Simulation summary

r2SCAN+rVV10 gives W2TeSSe2 in Pm, no. 6 a S–neighbour distance averaged over the 3 closest atoms of 2.432 Å and a Te–neighbour distance averaged over the 3 closest atoms of 2.713 Å.